Simulation summary

gamma-TiCu (P4/nmm), +4.5% shear strain between [100] and [001]
functional: SCAN
density of states within about 0.2 eV of the Fermi level: 0.568 states/eV per atom
mean Fermi velocity: 3.838 10⁵ m/s

Bi3(TeO6)(BO3) (P63, No. 173), substitutional Co on the Te site
functional: r2SCAN with HSE06 band edges
remark: further charges may be stable
zero phonon line (hole capture at charge -3): 2.05 eV
relaxation energy (hole capture at charge -3): 0.60 eV
mean phonon energy (hole capture at charge -3): 55 meV
lower bound on the Huang Rhys factor (hole capture at charge -3): 10.9
emission peak if radiative (hole capture at charge -3): 1.45 eV

Li2LaLuPd2Sn2 (P-4m2, No. 115)
functional: DFT (r2SCAN)
calculated band gap: 0.00 eV

Y5RuBi2 (Pnma, No. 62)
functional: r2SCAN+rVV10
calculated band gap with spin-orbit coupling: 0.00 eV